{"compound": "Au2SiTe3", "space_group": "Cc", "method": "r2SCAN+rVV10", "unit cell volume [Å³]": 668.2, "number of formula units Z": 4}
{"compound": "K3SiO3(NH2)", "space_group": "P-1", "method": "r²SCAN", "unit-cell volume [Å³]": 281.6, "number of formula units Z": 2}
{"compound": "Ba3Sr2CdO6", "space_group": "C2, No. 5", "method": "r²SCAN", "volume of the unit cell (Z = 2) [Å³]": 448.6}
{"compound": "SrCuPtGa2", "space_group": "I-4m2", "method": "optPBE-vdW", "unit-cell volume (10 atoms) [Å³]": 204.1}
{"compound": "Rb3BP2", "space_group": "C2/c, No. 15", "method": "r²SCAN", "cell volume [Å³]": 783.6, "number of atoms in the cell": 24, "volume per atom [Å³]": 32.65}
{"compound": "Al4SbAs3", "space_group": "P-43m, No. 215", "method": "SCAN", "conventional cell volume [Å³]": 194.8, "number of formula units Z": 1, "volume per atom [Å³]": 24.36}
{"compound": "Cd7S3Te4", "space_group": "R3m, No. 160", "method": "Stillinger-Weber (force field)", "volume of the conventional unit cell (hexagonal axes, Z = 3) [Å³]": 1252}
{"compound": "CsAuZnTe2", "space_group": "Cmme, No. 67", "method": "rev-vdW-DF2", "unit cell volume (Z = 4) [Å³]": 697.1}
{"compound": "ScGa2", "space_group": "Cmcm, No. 63", "method": "PET-OMAD-S (machine-learned potential)", "unit-cell volume [Å³]": 214.1, "number of formula units Z": 4}
{"compound": "Ba3Sb2S7", "space_group": "C2/c, No. 15", "method": "r2SCAN+rVV10", "volume of the conventional unit cell [Å³]": 2774, "number of atoms in the cell": 96}
{"compound": "AgAlS2", "space_group": "P-4m2, No. 115", "method": "LDA", "unit cell volume [Å³]": 80.58, "number of atoms in the cell": 4}
{"compound": "Nb2Se5", "space_group": "C2/m, No. 12", "method": "SevenNet-l3i5 (machine-learned potential)", "unit-cell volume [Å³]": 487.1, "number of formula units Z": 2}
{"compound": "BiMgO2Br", "space_group": "P4mm, No. 99", "method": "r2SCAN+rVV10", "volume of the conventional unit cell (5 atoms) [Å³]": 94.60, "volume per atom [Å³]": 18.92}
{"compound": "Sn2Si5Ge", "space_group": "Pm, No. 6", "method": "HSE", "unit cell volume [Å³]": 190.6, "number of formula units Z": 1, "volume per atom [Å³]": 23.83}
{"compound": "Be19B2C9", "space_group": "R3m", "method": "r2SCANh", "unit-cell volume (hexagonal axes, Z = 6) [Å³]": 1204, "volume per atom [Å³]": 6.690}
{"compound": "Ti2BS", "space_group": "R-3m, No. 166", "method": "r²SCAN", "volume of the conventional unit cell (hexagonal axes, Z = 3) [Å³]": 160.3, "volume per atom [Å³]": 13.36}